First-principles data

1. Ta10Co10AlGe9 (P-4): DFT-r2SCAN net magnetic moment 0.00 μB per formula unit
2. karelianite (vanadium sesquioxide): PBEsol+SOC (remark: other calculations of this phase find no net moment) net magnetic moment 2.41 μB per formula unit